First-principles data

hexagonal WC (space group P-6m2), +2.4% uniaxial strain along [0001], other dimensions held / GGA-PBEsol / resistivity times mean free path, ρλ (along c) 24.75 10⁻¹⁶ Ω m² / energy relative to the unstrained cell 17.37 meV/atom / uniaxial stress, positive in tension 21.96 GPa
Pt$_{2}$Ga$_{3}$ (space group P$\bar{3}$m1) / GGA-PBEsol / resistivity times mean free path, ρλ (along c) 24.81 10⁻¹⁶ Ω m²
RhPtAl$_{2}$ (space group P4/mmm) / GGA-PBEsol / resistivity times mean free path, ρλ (along c) 24.80 10⁻¹⁶ Ω m²
phi-AgIn$_{2}$, (001) biaxial strain, ε = -1% / GGA-PBEsol / resistivity times mean free path, ρλ (along c) 9.954 10⁻¹⁶ Ω m² / mean in-plane stress, positive in tension -1.414 GPa
Li$_{3}$Ga$_{2}$ (space group R$\bar{3}$m) / GGA-PBE / resistivity times mean free path, ρλ (along c) 17.86 10⁻¹⁶ Ω m²
Nb2MoCN2 (space group P-6m2) / r²SCAN / resistivity times mean free path, ρλ (along c) 147.7 10⁻¹⁶ Ω m²
hexagonal ReB$_{2}$, uniaxial strain ε = -0.5% along [0001] / GGA-PBEsol / resistivity times mean free path, ρλ (along c) 6.285 10⁻¹⁶ Ω m² / energy relative to the unstrained cell 0.752 meV/atom / uniaxial stress, positive in tension -5.283 GPa
Zr$_{2}$Ga (space group I4/mcm), fixed Zr$_{2}$Ni cell / GGA-PBEsol / resistivity times mean free path, ρλ (along c) 8.590 10⁻¹⁶ Ω m²
AuCu3-type YIn$_{3}$, (001) biaxial strain, ε = -4.5% / r²SCAN / resistivity times mean free path, ρλ (along c) 12.97 10⁻¹⁶ Ω m² / energy relative to the unstrained cell 42.03 meV/atom / mean in-plane stress, positive in tension -6.002 GPa
rock-salt ScAs, (001)-plane biaxial strain: +2%, cell clamped out of plane / GGA-PBEsol / resistivity times mean free path, ρλ (along c) 39.11 10⁻¹⁶ Ω m² / energy relative to the unstrained cell 11.32 meV/atom / mean in-plane stress, positive in tension 4.348 GPa
C15 HfW$_{2}$ (space group Fd$\bar{3}$m), uniaxial strain ε = -1% along [111] / GGA-PBEsol / resistivity times mean free path, ρλ (along c) 14.35 10⁻¹⁶ Ω m² / energy relative to the unstrained cell 1.570 meV/atom / uniaxial stress, positive in tension -2.798 GPa
ZrTa$_{2}$C$_{3}$ (space group I4/mmm) / GGA-PBEsol / resistivity times mean free path, ρλ (along c) 8.794 10⁻¹⁶ Ω m²
YRu$_{2}$Si$_{2}$ (space group I4/mmm) / GGA-PBEsol / resistivity times mean free path, ρλ (along c) 9.321 10⁻¹⁶ Ω m²
Mo (space group R-3m) / GGA-PBE / resistivity times mean free path, ρλ (along c) 6.100 10⁻¹⁶ Ω m²
beta-LiAl (space group Fd-3m), +2% biaxial strain in the (001) plane, other dimensions held / r²SCAN / resistivity times mean free path, ρλ (along c) 55.73 10⁻¹⁶ Ω m² / energy relative to the unstrained cell 4.295 meV/atom / mean in-plane stress, positive in tension 2.054 GPa